First-principles data

When Hf3PN (Cmcm) is calculated with r2SCAN meta-GGA, the cell volume is 307.0 Å³ and the number of formula units Z is 4.

We ran r2SCAN meta-GGA on Co2NiGe (P4/mmm) and found that its unit cell volume (Z = 1) is 45.56 Å³.

When half-Heusler lanthanum platinum bismuthide (F-43m) is calculated with r2SCAN+rVV10, the volume of the conventional unit cell (12 atoms) is 329.0 Å³.

We ran r2SCAN meta-GGA on Cs2PdSi5S12 (I4/mcm) and found that its volume of the conventional unit cell (Z = 4) is 2594 Å³.

When beta-O (R-3m) is calculated with rev-vdW-DF2, the volume of the unit cell (hexagonal axes) is 107.3 Å³, the number of atoms in the cell is 6 and the volume per atom is 17.89 Å³.

When HgGa2Se2S2 (C2) is calculated with r2SCAN meta-GGA, the unit cell volume (14 atoms) is 342.9 Å³.

We ran optPBE-vdW on W2Cu (P63/mmc) and found that its conventional cell volume (6 atoms) is 88.99 Å³.

When MgPbZn2Te4 (Amm2) is calculated with DFT (PBEsol), the unit cell volume (Z = 2) is 535.6 Å³.

We ran PET-OMat-S (machine-learned potential) on Y2MnFePb2 (P-4m2) and found that its unit cell volume is 141.7 Å³ and its number of formula units Z is 1.

We ran r2SCAN meta-GGA on Lu7AgGe4O20 (P-1) and found that its cell volume is 855.7 Å³, its number of atoms in the cell is 64 and its volume per atom is 13.37 Å³.

We ran r2SCAN meta-GGA on BiTiRuO6 (P312) and found that its volume of the conventional unit cell (9 atoms) is 113.9 Å³.

We ran PET-OMAD-S (machine-learned potential) on Nb2CN (Cmc21) and found that its unit-cell volume (16 atoms) is 175.3 Å³.

We ran DFT (PBE) on BaSrTi2O6 (Imm2) and found that its volume of the conventional unit cell (20 atoms) is 256.8 Å³.

When C49 zirconium disilicide is calculated with DFT-LDA, the cell volume is 192.1 Å³, the number of atoms in the cell is 12 and the volume per atom is 16.01 Å³.

We ran PET-OMat-S (machine-learned potential) on NbSi3C2Ge2 (P3m1) and found that its cell volume is 237.4 Å³ and its number of formula units Z is 2.

When Y3Ag3Si2Ge (P-62m) is calculated with r2SCAN meta-GGA, the volume of the conventional unit cell (Z = 1) is 182.3 Å³.